Calculated properties

| Crystal | Symmetry | Theory | Result |
|---|---|---|---|
| rhombohedral GaInN2 | R-3m | GGA-PBEsol | conventional cell volume (hexagonal axes) 131.8 Å³; number of atoms in the cell 12 |
| tetragonal Ir8Li3CuGe4 | I4/mmm | HSE | unit-cell volume (Z = 2) 414.5 Å³ |